DFT results

Task: estimate the r2SCAN+rVV10 result for Mg3BiSb in #11.
Answer: phonon contribution to the entropy (T = 50 K) 31.0 J/(mol K), phonon contribution to the entropy (T = 100 K) 74.5 J/(mol K), phonon contribution to the entropy (T = 200 K) 142.5 J/(mol K), phonon contribution to the entropy (T = 298 K) 188.5 J/(mol K), phonon contribution to the entropy (T = 600 K) 273.0 J/(mol K) and phonon contribution to the entropy (T = 1000 K) 336.0 J/(mol K)

Task: estimate the DFT (r2SCAN) result for silver hexafluorotantalate (AgTaF6) in #163.
Answer: phonon contribution to the entropy (T = 50 K) 57.6 J/(mol K), phonon contribution to the entropy (T = 100 K) 116.8 J/(mol K), phonon contribution to the entropy (T = 200 K) 204.8 J/(mol K), phonon contribution to the entropy (T = 298 K) 268.8 J/(mol K), phonon contribution to the entropy (T = 600 K) 395.2 J/(mol K) and phonon contribution to the entropy (T = 1000 K) 493.6 J/(mol K)

Task: estimate the DFT (r2SCAN) result for BaCaMg2Si2 in #164.
Answer: phonon contribution to the entropy (T = 50 K) 22.2 J/(mol K), phonon contribution to the entropy (T = 100 K) 67.2 J/(mol K), phonon contribution to the entropy (T = 200 K) 144.0 J/(mol K), phonon contribution to the entropy (T = 298 K) 197.4 J/(mol K), phonon contribution to the entropy (T = 600 K) 298.2 J/(mol K) and phonon contribution to the entropy (T = 1000 K) 373.8 J/(mol K)

Q: What does DFT (r2SCAN) give for CuIn5S8 in #216?
A: The phonon contribution to the entropy (T = 50 K) is 53 J/(mol K), the phonon contribution to the entropy (T = 100 K) is 154 J/(mol K), the phonon contribution to the entropy (T = 200 K) is 326 J/(mol K), the phonon contribution to the entropy (T = 298 K) is 449 J/(mol K), the phonon contribution to the entropy (T = 600 K) is 683 J/(mol K) and the phonon contribution to the entropy (T = 1000 K) is 860 J/(mol K).

Q: What does DFT (r2SCAN) give for Zr3O in R-3c?
A: The phonon contribution to the entropy (T = 50 K) is 6.8 J/(mol K), the phonon contribution to the entropy (T = 100 K) is 30.0 J/(mol K), the phonon contribution to the entropy (T = 200 K) is 74.8 J/(mol K), the phonon contribution to the entropy (T = 298 K) is 108.0 J/(mol K), the phonon contribution to the entropy (T = 600 K) is 173.6 J/(mol K) and the phonon contribution to the entropy (T = 1000 K) is 223.6 J/(mol K).

Q: What does DFT (r2SCAN) give for CaYCuTeS2 in Cmcm?
A: The phonon contribution to the entropy (T = 50 K) is 23.4 J/(mol K), the phonon contribution to the entropy (T = 100 K) is 72.6 J/(mol K), the phonon contribution to the entropy (T = 200 K) is 153.0 J/(mol K), the phonon contribution to the entropy (T = 298 K) is 207.6 J/(mol K), the phonon contribution to the entropy (T = 600 K) is 309.0 J/(mol K) and the phonon contribution to the entropy (T = 1000 K) is 384.6 J/(mol K).

Q: What does DFT (r2SCAN) give for epsilon1-Cu3Ge in Pmmn?
A: The phonon contribution to the entropy (T = 50 K) is 13.6 J/(mol K), the phonon contribution to the entropy (T = 100 K) is 48.8 J/(mol K), the phonon contribution to the entropy (T = 200 K) is 105.6 J/(mol K), the phonon contribution to the entropy (T = 298 K) is 142.8 J/(mol K), the phonon contribution to the entropy (T = 600 K) is 210.8 J/(mol K) and the phonon contribution to the entropy (T = 1000 K) is 261.6 J/(mol K).

Q: What does r2SCAN+rVV10 give for Sn2Te5 in #12?
A: The phonon contribution to the entropy (T = 50 K) is 83.3 J/(mol K), the phonon contribution to the entropy (T = 100 K) is 172.9 J/(mol K), the phonon contribution to the entropy (T = 200 K) is 284.2 J/(mol K), the phonon contribution to the entropy (T = 298 K) is 351.4 J/(mol K), the phonon contribution to the entropy (T = 600 K) is 472.5 J/(mol K) and the phonon contribution to the entropy (T = 1000 K) is 561.4 J/(mol K).

Task: estimate the DFT (r2SCAN) result for Gd4Zr3O12 in P-1.
Answer: phonon contribution to the entropy (T = 50 K) 25 J/(mol K), phonon contribution to the entropy (T = 100 K) 97 J/(mol K), phonon contribution to the entropy (T = 200 K) 256 J/(mol K), phonon contribution to the entropy (T = 298 K) 393 J/(mol K), phonon contribution to the entropy (T = 600 K) 686 J/(mol K) and phonon contribution to the entropy (T = 1000 K) 918 J/(mol K)

Task: estimate the DFT (r2SCAN) result for calcium magnesium oxide (CaMgO2) in #59.
Answer: phonon contribution to the entropy (T = 50 K) 1.6 J/(mol K), phonon contribution to the entropy (T = 100 K) 11.6 J/(mol K), phonon contribution to the entropy (T = 200 K) 42.8 J/(mol K), phonon contribution to the entropy (T = 298 K) 71.6 J/(mol K), phonon contribution to the entropy (T = 600 K) 133.6 J/(mol K) and phonon contribution to the entropy (T = 1000 K) 182.8 J/(mol K)

Task: estimate the DFT (r2SCAN) result for Nb4CrSi3 in #140.
Answer: phonon contribution to the entropy (T = 50 K) 7.2 J/(mol K), phonon contribution to the entropy (T = 100 K) 43.2 J/(mol K), phonon contribution to the entropy (T = 200 K) 127.2 J/(mol K), phonon contribution to the entropy (T = 298 K) 193.6 J/(mol K), phonon contribution to the entropy (T = 600 K) 323.2 J/(mol K) and phonon contribution to the entropy (T = 1000 K) 423.2 J/(mol K)

Q: What does r2SCAN+rVV10 give for RbPbPS4 in P212121?
A: The phonon contribution to the entropy (T = 50 K) is 49.0 J/(mol K), the phonon contribution to the entropy (T = 100 K) is 108.5 J/(mol K), the phonon contribution to the entropy (T = 200 K) is 193.9 J/(mol K), the phonon contribution to the entropy (T = 298 K) is 253.4 J/(mol K), the phonon contribution to the entropy (T = 600 K) is 367.5 J/(mol K) and the phonon contribution to the entropy (T = 1000 K) is 455.0 J/(mol K).

Q: What does DFT (r2SCAN) give for La2ScInO6 in #14?
A: The phonon contribution to the entropy (T = 50 K) is 16 J/(mol K), the phonon contribution to the entropy (T = 100 K) is 60 J/(mol K), the phonon contribution to the entropy (T = 200 K) is 152 J/(mol K), the phonon contribution to the entropy (T = 298 K) is 227 J/(mol K), the phonon contribution to the entropy (T = 600 K) is 384 J/(mol K) and the phonon contribution to the entropy (T = 1000 K) is 507 J/(mol K).

Task: estimate the r2SCAN+rVV10 result for Tl4ThTe4 in #12.
Answer: phonon contribution to the entropy (T = 50 K) 146.7 J/(mol K), phonon contribution to the entropy (T = 100 K) 275.4 J/(mol K), phonon contribution to the entropy (T = 200 K) 423.0 J/(mol K), phonon contribution to the entropy (T = 298 K) 510.3 J/(mol K), phonon contribution to the entropy (T = 600 K) 666.9 J/(mol K) and phonon contribution to the entropy (T = 1000 K) 781.2 J/(mol K)

Task: estimate the r2SCAN+rVV10 result for Cs4Ga2Se5 in #2.
Answer: phonon contribution to the entropy (T = 50 K) 124 J/(mol K), phonon contribution to the entropy (T = 100 K) 255 J/(mol K), phonon contribution to the entropy (T = 200 K) 421 J/(mol K), phonon contribution to the entropy (T = 298 K) 526 J/(mol K), phonon contribution to the entropy (T = 600 K) 714 J/(mol K) and phonon contribution to the entropy (T = 1000 K) 854 J/(mol K)

Q: What does r2SCAN+rVV10 give for Ho6RhBi2 in #189?
A: The phonon contribution to the entropy (T = 50 K) is 86.4 J/(mol K), the phonon contribution to the entropy (T = 100 K) is 203.4 J/(mol K), the phonon contribution to the entropy (T = 200 K) is 347.4 J/(mol K), the phonon contribution to the entropy (T = 298 K) is 434.7 J/(mol K), the phonon contribution to the entropy (T = 600 K) is 590.4 J/(mol K) and the phonon contribution to the entropy (T = 1000 K) is 704.7 J/(mol K).